Computed values

* rhombohedral Sc8C3OS3 in R-3m, No. 166: r2SCAN V/N 15.5 Å³ per atom
* orthorhombic LaAu5Ga2 in Immm, No. 71: r2SCAN computed SOC-corrected band gap 0.00 eV
* rhombohedral Na2ZrBr6 in R-3, No. 148: r²SCAN+rVV10 V/N 29.9 Å³ per atom
* monoclinic K3Mg2PaS6 in C2/m, No. 12: r2SCAN formation energy per atom -1.72 eV per atom
* monoclinic RbCa2NpBr8 in P2/m, No. 10: r²SCAN+rVV10 hull distance 81 meV atom⁻¹, atomization energy per atom 3.91 eV per atom, ρ_calc 4.07 g cm⁻³, formation energy per atom including spin-orbit coupling -2.048 eV per atom
* orthorhombic V3B4 (001) contact to cubic SrTe (100): r²SCAN+rVV10 with HSE06 band edges (remark: this method failed a lab check: a barrier's change between two metals on one substrate) electron barrier height 0.38 eV, hole barrier height 1.82 eV
* rhombohedral Fr2HCl in R-3m, No. 166: HSE06 computed Eg^dir 3.98 eV, computed SOC-corrected band gap 3.69 eV, computed spin-orbit-corrected direct band-gap energy 3.95 eV
* monoclinic C13H17BCl2N2 in Cc, No. 9: r²SCAN+rVV10 second-order elastic constant C11 19.0 GPa, second-order elastic constant C12 8.9 GPa, second-order elastic constant C13 9.5 GPa, second-order elastic constant C22 14.8 GPa, second-order elastic constant C23 6.3 GPa, second-order elastic constant C33 14.6 GPa
* monoclinic ordered SrTe0.75Se0.25 in P2/c, No. 13: r²SCAN+rVV10 average atomic basin volume of strontium from Bader analysis 20.4 Å³, average atomic basin volume of tellurium from Bader analysis 52.2 Å³, average atomic basin volume of selenium from Bader analysis 44.6 Å³
* trigonal VFeGaC in P-3m1, No. 164: PBEsol DOS within ~0.2 eV of EF 0.589 states/eV per atom, spin polarisation of the electronic states near the Fermi level -54.92 %, highest spin magnetic moment among all atomic sites 1.313 μ_B, magnetocrystalline anisotropy energy (positive for an easy axis) -0.005 meV atom⁻¹, MAE density (easy axis if positive) -0.067 MJ/m³, orbital moment of the most magnetic element 0.014 μ_B
* rhombohedral KYTe2 in R3m, No. 160: PBEsol V/N 34.4 Å³ per atom
* trigonal Bi4In2S9 in P-3c1, No. 165: r²SCAN shifted to the HSE06 gap + spin-orbit coupling computed excess of the optical onset over the energy gap 0.72 eV, absorption threshold for vertical transitions at α = 10 μm⁻¹ 1.90 eV, α at 589 nm (direct transitions only) 19 per μm, ideal solar cell efficiency η (thickness L = 0.5 μm, direct absorption) 15.6 %
* rhombohedral Th3PN3 in R-3, No. 148: r2SCAN second-order elastic constant C11 188 GPa, second-order elastic constant C12 98.6 GPa, second-order elastic constant C13 69.2 GPa, second-order elastic constant C33 144 GPa, second-order elastic constant C44 62.8 GPa, second-order elastic constant C14 0.9 GPa
* amorphous ZnSnO3, Si on Zn's site: HSE06 (remark: this method failed its lab check; a learned potential made the glass; often metastable; the carrier often lies away from the defect) standard deviation of the thermodynamic transition level ε(+2/0) with respect to the VBM, over sites 0.13 eV
* BaCaVO(PO4)2 in P21/c, at 300 K: r²SCAN+U lattice thermal conductivity along the a axis 1.3 W/m·K, κL along b 1.3 W/m·K, lattice part of the thermal conductivity along c 1.3 W/m·K
* AlGaAs2 in P-4m2: dielectric-dependent hybrid r²SCAN computed SOC-corrected band gap 1.88 eV
* orthorhombic TaMnNi5Rh in Pmmm, No. 47, +1.6% uniaxial strain along [010]: PET-OMat-S (machine-learned potential) E_strained − E_unstrained 2.383 meV atom⁻¹, uniaxial normal stress (compression negative) 3.748 GPa
* tetragonal Sr4SnBi in P4/mmm, No. 123: r2SCAN DOS at the Fermi level 0.42 per eV per atom
* ScAl3N4 in R3m, -2.25% biaxial strain in the (11-20) plane, other dimensions held: PBEsol effective mass of electrons 0.92 mₑ
* monoclinic Sr3Ge2Si2 in C2/m, No. 12: r2SCAN interband part of Im ε(ω) at a photon energy of 3 eV 14, interband part of Im ε(ω) at a photon energy of 5 eV 6.6
* monoclinic AgPdCl6 in C2/c, No. 15: r²SCAN+rVV10 shifted to the HSE06 gap static index of refraction (electronic only) 2.66, high-frequency relative permittivity 7.06, index of refraction at 589 nm 2.76, optical birefringence (λ → ∞) 0.487, birefringence at 589 nm 0.569, absorption threshold for vertical transitions at α = 1 μm⁻¹ 1.30 eV
* a-Si0.19Sb0.15Te0.66: r²SCAN+rVV10 (remark: a learned potential made the glass) volumetric mass density 5.038 g cm⁻³, Young's modulus 18.7 GPa, mean coordination 2.60, avg. bond length 2.677 Å, formation energy per atom (E_form) 0.0135 eV per atom
* cubic La3Ag3Bi4 in I-43d, No. 220, temperature: 900, bands: hse06, carriers: holes, doping: 19: perturbation theory (r²SCAN) high-frequency dielectric constant ε∞ used in the AMSET calculation 24.8
* tetragonal Cu2GaAlTe4 in I-4, No. 82, at 600 K: r²SCAN+rVV10 cubic anharmonic force as a percentage of the harmonic force at classical thermal displacements 29, percent of heat-carrying phonon scattering due to four-phonon processes 27, off-diagonal contribution to lattice thermal conductivity in percent 2